Calculated properties

scheelite-type CaMoO4 by r2SCAN → unit-cell volume 312.4 Å³, number of formula units Z 4
sodium zinc arsenide NaZnAs (P4/nmm) by HSE06 → unit-cell volume (6 atoms) 123.1 Å³, volume per atom 20.51 Å³
Hg1 Pb4 Se2 Te3 (R3m) by GFN1-xTB (tight binding) → unit-cell volume (hexagonal axes) 833.4 Å³, number of atoms in the cell 30, volume per atom 27.78 Å³
Mo-Ti compound Mo3Ti (Pm-3n) by PBEsol → unit-cell volume 124.1 Å³, number of formula units Z 2